## cubic SrTiO3 (Pm-3m)
LAK results
unit-cell volume: 60.95 Å³
number of atoms in the cell: 5

## HgGaBSe4 (I-4)
r²SCAN+rVV10 results
unit-cell volume: 328.2 Å³
number of formula units Z: 2

## LuAu2In (Fm-3m)
DFT-PBEsol results
unit-cell volume (Z = 4): 315.7 Å³

## RbIrS2 (P-3m1)
r²SCAN+D3(BJ) results
unit-cell volume: 84.41 Å³
number of atoms in the cell: 4

## Ba7H12 (P-6)
DFT-r2SCAN results
unit-cell volume: 376.6 Å³
number of atoms in the cell: 19

## Ba4SnBr10 (I4/m)
AM05 results
unit-cell volume (30 atoms): 1069 Å³

## Co3Pt4 (I4/mmm)
DFT-r2SCAN results
unit-cell volume: 189.4 Å³
number of atoms in the cell: 14

## Al2O2(O2) (C2/m)
DFT-HSE06 results
unit-cell volume (Z = 2): 112.3 Å³